First-principles data

Experimentally, GaInO3 (β-Ga2O3 type, C2/m) has a band gap of 3.3 eV (approximate).
Task: estimate the HISS result for GaInO3 II (r²SCAN-relaxed geometry).
Answer: calculated smallest valence-to-conduction band separation at the same k-point 4.60 eV